Computed values

MnPd (space group Pm-3m)
functional: DFT-LDA
unit-cell volume (2 atoms): 27.06 Å³

Li6AsO5Cl (space group F-43m)
functional: DFT (PBEsol)
unit cell volume: 590.5 Å³
number of formula units Z: 4

C14H13F3O5 (space group P-1)
functional: r²SCAN+rVV10
volume of the conventional unit cell: 633.5 Å³
number of atoms in the cell: 70

L10 platinum manganese
functional: r²SCAN+rVV10
conventional cell volume (Z = 1): 29.00 Å³

strontium azide (space group Fddd)
functional: r²SCAN+rVV10
unit cell volume (56 atoms): 815.4 Å³

Nb3In (space group P4/mmm)
functional: HSE06 hybrid DFT
cell volume (4 atoms): 74.90 Å³

Pb2SnTiO6 (space group Fm-3m)
functional: DFT (PBEsol)
unit cell volume (40 atoms): 511.0 Å³

Ba2Pb2As2O (space group I4/mmm)
functional: DFT (PBEsol)
volume of the conventional unit cell (Z = 2): 395.9 Å³
volume per atom: 28.28 Å³